Simulation summary

Q: What does r2SCAN give for Ni3Co (Cmmm)?
A: The shear modulus is 100 GPa, the E-modulus is 261 GPa, the Poisson's ratio σ is 0.30, the volumetric mass density is 9.22 g/cc, the bulk modulus −V(∂P/∂V) is 219 GPa and the universal anisotropy factor A_U is 1.2.

Q: What does r²SCAN+rVV10 give for CdInO(OH)2F (Cm)?
A: The shear modulus is 26 GPa and the E-modulus is 70 GPa.

Q: What does r2SCAN give for NiMn3N4 (Pm-3m)?
A: The shear modulus is 135 GPa and the E-modulus is 336 GPa.

Q: What does r²SCAN+rVV10 give for Sr2Te2S5 (P-1)?
A: The shear modulus is 13.2 GPa, the E-modulus is 34.8 GPa, the Poisson's ratio σ is 0.32, the volumetric mass density is 3.97 g/cc, the bulk modulus −V(∂P/∂V) is 30.2 GPa and the universal anisotropy factor A_U is 3.6.

Task: estimate the r2SCAN result for Mo2TiB2 (P4/mbm).
Answer: shear modulus 204 GPa, E-modulus 493 GPa, Poisson's ratio σ 0.21, volumetric mass density 7.72 g/cc, bulk modulus −V(∂P/∂V) 280 GPa and universal anisotropy factor A_U 0.03

Task: estimate the r2SCAN result for InY2C (R-3m).
Answer: shear modulus 26.3 GPa, E-modulus 70.3 GPa, Poisson's ratio σ 0.34, volumetric mass density 5.53 g/cc, bulk modulus −V(∂P/∂V) 71.3 GPa and universal anisotropy factor A_U 8.6

Q: What does r2SCAN give for Ni2W(CN)8 (I4/mcm)?
A: The shear modulus is 18.1 GPa, the E-modulus is 46.6 GPa, the Poisson's ratio σ is 0.29, the volumetric mass density is 2.27 g/cc, the bulk modulus −V(∂P/∂V) is 34.3 GPa and the universal anisotropy factor A_U is 19.

Q: What does r2SCAN give for RhZr (Cmcm)?
A: The shear modulus is 55.3 GPa, the E-modulus is 150 GPa, the Poisson's ratio σ is 0.36, the volumetric mass density is 8.92 g/cc, the bulk modulus −V(∂P/∂V) is 173 GPa and the universal anisotropy factor A_U is 0.66.

Task: estimate the r2SCAN result for Fe8Al (R-3).
Answer: shear modulus 77 GPa and E-modulus 201 GPa

Q: What does r²SCAN+rVV10 give for sodium hexafluorophosphate (NaPF6) (Fm-3m)?
A: The shear modulus is 12 GPa and the E-modulus is 32 GPa.

Q: What does r2SCAN give for Cu5Bi2B4O14 (P-1)?
A: The shear modulus is 33 GPa and the E-modulus is 84 GPa.

Task: estimate the r²SCAN+rVV10 result for C2H3CuN4S (P21/c).
Answer: shear modulus 13.5 GPa, E-modulus 34.7 GPa, Poisson's ratio σ 0.29, volumetric mass density 2.63 g/cc, bulk modulus −V(∂P/∂V) 25.2 GPa and universal anisotropy factor A_U 3.1

Q: What does r2SCAN give for RbAgNO3F (Pnn2)?
A: The shear modulus is 7 GPa and the E-modulus is 19 GPa.

Q: What does r2SCAN give for Be29La2Si4 (P321)?
A: The shear modulus is 106 GPa and the E-modulus is 240 GPa.

Q: What does r²SCAN+rVV10 give for C14H12MnNO3 (P-1)?
A: The shear modulus is 5.2 GPa, the E-modulus is 13.6 GPa, the Poisson's ratio σ is 0.31, the volumetric mass density is 1.62 g/cc, the bulk modulus −V(∂P/∂V) is 11.8 GPa and the universal anisotropy factor A_U is 0.78.

Q: What does r²SCAN+D4 give for Sc2SeSCl2 (P2/c)?
A: The shear modulus is 20 GPa and the E-modulus is 49 GPa.

Task: estimate the r2SCAN result for Ni5Sc (F-43m).
Answer: shear modulus 87 GPa and E-modulus 224 GPa

Task: estimate the PBEsol result for MgCu2Si2 (I4/mmm).
Answer: shear modulus 27 GPa and E-modulus 75 GPa

Task: estimate the r²SCAN+rVV10 result for Sn2TeSe (R3m).
Answer: shear modulus 11.4 GPa, E-modulus 29.7 GPa, Poisson's ratio σ 0.30, volumetric mass density 5.90 g/cc, bulk modulus −V(∂P/∂V) 22.6 GPa and universal anisotropy factor A_U 1.2

Q: What does r2SCAN give for Ta3Ba2RbO10 (P4/mmm)?
A: The shear modulus is 31 GPa and the E-modulus is 83 GPa.

Q: What does r2SCAN give for Nb2LaGe2 (I4/mmm)?
A: The shear modulus is 52 GPa and the E-modulus is 136 GPa.

Q: What does r²SCAN+U+rVV10 give for FeCs4SbCl12 (P4/mmm)?
A: The shear modulus is 8.3 GPa, the E-modulus is 20.9 GPa, the Poisson's ratio σ is 0.26, the volumetric mass density is 3.54 g/cc, the bulk modulus −V(∂P/∂V) is 14.7 GPa and the universal anisotropy factor A_U is 0.35.

Q: What does r2SCAN give for In6Ge2IrO8 (Fm-3m)?
A: The shear modulus is 43.9 GPa, the E-modulus is 118 GPa, the Poisson's ratio σ is 0.34, the volumetric mass density is 7.39 g/cc, the bulk modulus −V(∂P/∂V) is 123 GPa and the universal anisotropy factor A_U is 0.00.

Task: estimate the r²SCAN+rVV10 result for samarium tritelluride (SmTe3) (Cmcm).
Answer: shear modulus 25.1 GPa, E-modulus 63.6 GPa, Poisson's ratio σ 0.27, volumetric mass density 7.22 g/cc, bulk modulus −V(∂P/∂V) 40.9 GPa and universal anisotropy factor A_U 1.9

Task: estimate the r²SCAN+rVV10 result for Hg5Se4S (P3m1).
Answer: shear modulus 12 GPa and E-modulus 34 GPa

Task: estimate the r2SCAN result for Al4CON2 (I-42m).
Answer: shear modulus 110 GPa, E-modulus 277 GPa, Poisson's ratio σ 0.25, volumetric mass density 3.15 g/cc, bulk modulus −V(∂P/∂V) 187 GPa and universal anisotropy factor A_U 1.4

Task: estimate the r2SCAN result for AuPdF5 (P-1).
Answer: shear modulus 17.6 GPa, E-modulus 45.5 GPa, Poisson's ratio σ 0.29, volumetric mass density 6.26 g/cc, bulk modulus −V(∂P/∂V) 31.1 GPa and universal anisotropy factor A_U 6.6

Q: What does r2SCAN give for CrCuSr2O3S (P4/nmm)?
A: The shear modulus is 62 GPa and the E-modulus is 156 GPa.

Q: What does r2SCAN give for Fe3VB4 (P2_1/m)?
A: The shear modulus is 189 GPa and the E-modulus is 453 GPa.

Q: What does r2SCAN give for SnPd2Y2 (Cmmm)?
A: The shear modulus is 31.8 GPa, the E-modulus is 85.3 GPa, the Poisson's ratio σ is 0.34, the volumetric mass density is 7.59 g/cc, the bulk modulus −V(∂P/∂V) is 88.1 GPa and the universal anisotropy factor A_U is 1.2.

Q: What does r²SCAN+rVV10 give for Sr2N (R-3m)?
A: The shear modulus is 11 GPa and the E-modulus is 30 GPa.

Task: estimate the r²SCAN+rVV10 result for Zn4TeSe3 (R3m).
Answer: shear modulus 28 GPa and E-modulus 74 GPa